Calculated properties

Calculations on the 237Np Mössbauer spectrum of K3Np2O5F2 in Cmcm with r²SCAN yield a mean isomer shift against NpAl2 of -23 mm/s.
Calculations on SrY3Fe4O12 in Pm with r2SCAN+U yield a nearest neighbours (Fe–O) of 1.95 Å, a nearest neighbours (Y–O) of 2.26 Å and a nearest neighbours (Sr–O) of 2.42 Å.
With r²SCAN, we obtain for Sc2RuPdC in P4/mmm a field gradient Vzz (Sc) of -7.32 ×10²¹ V/m², a field gradient's asymmetry (Sc) of 0.59, a quadrupole coupling size (Sc) of 38.9 MHz, a highest NQR line (Sc) of 8.04 MHz, a field gradient Vzz (Ru) of -24.2 ×10²¹ V/m² and a field gradient's asymmetry (Ru) of 0.00.
Calculations on Ta on Hf's site next to Y on Hf's site in HfO2 in Pca21 with r²SCAN (remark: some electrons of Ta_Hf–Y_Hf(-3) may be the host's own) yield a metastable transition level above valence band (-2/-3) of 4.45 eV.
With r2SCAN, at 300 K with vibrations, we obtain for HfB2O5 in P2_1/c a volume of 8.6 Å³ per atom.
Calculations on Li3Au3In2 in R3m with r²SCAN yield a mean Bader charge (Li) of 0.87 e, a mean Bader charge (Au) of -1.11 e and a mean Bader charge (In) of 0.37 e.
Calculations on NiSnO3 in R-3 (double counting: following, bands: r2scan, kelvin: 600) with r2SCAN+DMFT at 600 K yield a magnetic ions' share of the states at the poorer edge of the gap by DMFT, taken as 0 if there is no gap or a wide band sets it of 0.00 %.
Calculations on Sr5Rh2Zn5 in C2/m with r²SCAN yield a formation energy of -0.28 eV per atom.